First-principles data

With r²SCAN, we obtain for Pd₄Ti₅Zn (space group No. 47) an E_hull of 41 meV per atom, a cohesive energy of 4.61 eV/atom, an electronic DOS g(EF) of 0.78 per eV per atom, a bare electronic specific heat coefficient γ of 18.4 mJ/(mol K²) and a theoretical density of 7.87 g/cm³. Calculations on NiZn2 (space group P4/mmm) with r²SCAN yield an E_hull of 37 meV per atom, a cohesive energy of 2.72 eV/atom, an electronic DOS g(EF) of 0.33 per eV per atom, a bare electronic specific heat coefficient γ of 2.31 mJ/(mol K²) and a theoretical density of 7.20 g/cm³. With r²SCAN, we obtain for CoLaZn₃ (space group No. 11) an E_hull of 133 meV per atom, a cohesive energy of 2.79 eV/atom, an electronic DOS g(EF) of 0.35 per eV per atom, a bare electronic specific heat coefficient γ of 4.15 mJ/(mol K²) and a theoretical density of 7.04 g/cm³. Calculations on CoPTi (space group No. 11) with r²SCAN yield an E_hull of 25 meV per atom, a cohesive energy of 5.37 eV/atom, an electronic DOS g(EF) of 0.37 per eV per atom, a bare electronic specific heat coefficient γ of 2.61 mJ/(mol K²) and a theoretical density of 6.35 g/cm³. With r²SCAN, we obtain for YSc5 (space group Cm) an E_hull of 28 meV per atom, a cohesive energy of 4.01 eV/atom, an electronic DOS g(EF) of 0.86 per eV per atom, a bare electronic specific heat coefficient γ of 12.18 mJ/(mol K²) and a theoretical density of 3.29 g/cm³. Calculations on C₁₅Ce₁₂Re₅ (space group No. 189) with r²SCAN yield an E_hull of 0.0 meV per atom, a cohesive energy of 6.64 eV/atom, an electronic DOS g(EF) of 0.68 per eV per atom, a bare electronic specific heat coefficient γ of 50.9 mJ/(mol K²), a theoretical density of 8.50 g/cm³ and a heat of formation with spin-orbit effects included of -0.396 eV/atom. Calculations on CaNi₂Sn (space group No. 194) with r²SCAN yield an E_hull of 46 meV per atom, a cohesive energy of 3.99 eV/atom, an electronic DOS g(EF) of 0.53 per eV per atom, a bare electronic specific heat coefficient γ of 5.00 mJ/(mol K²), a theoretical density of 5.82 g/cm³ and a heat of formation with spin-orbit effects included of -0.331 eV/atom. Calculations on CeCoNSi (space group No. 129) with r²SCAN yield an E_hull of 0.0 meV per atom, a cohesive energy of 5.69 eV/atom, an electronic DOS g(EF) of 0.48 per eV per atom, a bare electronic specific heat coefficient γ of 4.56 mJ/(mol K²) and a theoretical density of 7.04 g/cm³. With r²SCAN, we obtain for AlPd₁₂Sc₃ (space group No. 123) an E_hull of 11 meV per atom, a cohesive energy of 4.86 eV/atom, an electronic DOS g(EF) of 0.63 per eV per atom, a bare electronic specific heat coefficient γ of 23.7 mJ/(mol K²) and a theoretical density of 9.70 g/cm³. With r²SCAN, we obtain for AuBaMgZn₂ (space group No. 44) an E_hull of 75 meV per atom, a cohesive energy of 2.40 eV/atom, an electronic DOS g(EF) of 0.60 per eV per atom, a bare electronic specific heat coefficient γ of 7.10 mJ/(mol K²), a theoretical density of 6.87 g/cm³ and a heat of formation with spin-orbit effects included of -0.386 eV/atom. Calculations on La3Ce2ThP6 (space group C2/m) with r2SCAN+rVV10 yield an E_hull of 0.0 meV per atom, a cohesive energy of 5.88 eV/atom, an electronic DOS g(EF) of 0.46 per eV per atom, a bare electronic specific heat coefficient γ of 12.8 mJ/(mol K²), a theoretical density of 5.82 g/cm³ and a heat of formation with spin-orbit effects included of -1.801 eV/atom. Calculations on Ba2AgGa (space group P21/m) with r²SCAN yield an E_hull of 37 meV per atom, a cohesive energy of 2.79 eV/atom, an electronic DOS g(EF) of 0.35 per eV per atom, a bare electronic specific heat coefficient γ of 3.28 mJ/(mol K²) and a theoretical density of 5.27 g/cm³. With r²SCAN, we obtain for HfCrP (space group Pnma) an E_hull of 11 meV per atom, a cohesive energy of 5.36 eV/atom, an electronic DOS g(EF) of 0.25 per eV per atom, a bare electronic specific heat coefficient γ of 1.80 mJ/(mol K²), a theoretical density of 9.75 g/cm³ and a heat of formation with spin-orbit effects included of -0.947 eV/atom. With r²SCAN, we obtain for AlGa₂Sc₅ (space group No. 140) an E_hull of 33 meV per atom, a cohesive energy of 4.19 eV/atom, an electronic DOS g(EF) of 0.74 per eV per atom, a bare electronic specific heat coefficient γ of 14.00 mJ/(mol K²) and a theoretical density of 3.82 g/cm³. Calculations on Bi₂InO₆Sr (space group No. 146) with r²SCAN yield an E_hull of 106 meV per atom, a cohesive energy of 4.26 eV/atom, an electronic DOS g(EF) of 0.15 per eV per atom, a bare electronic specific heat coefficient γ of 3.5 mJ/(mol K²), a theoretical density of 7.67 g/cm³ and a heat of formation with spin-orbit effects included of -1.588 eV/atom. With r²SCAN, we obtain for GeTi₃ (space group No. 63) an E_hull of 47 meV per atom, a cohesive energy of 4.94 eV/atom, an electronic DOS g(EF) of 0.48 per eV per atom, a bare electronic specific heat coefficient γ of 4.48 mJ/(mol K²) and a theoretical density of 5.60 g/cm³.